First-principles data

| crystal | symmetry | theory | mean atomic volume [Å^3/atom] |
|---|---|---|---|
| RhPdZn4 | C2/m | r2SCAN | 13.7 |
| TaPdSi | P-62m | MACE-MPA-0 (machine-learned potential) | 15.0 |
| Ag2InAlSe4 | I-4 | HSE06+D3 | 25.2 |
| Ni3PtO8 | P4_332 | r2SCAN+U | 10.9 |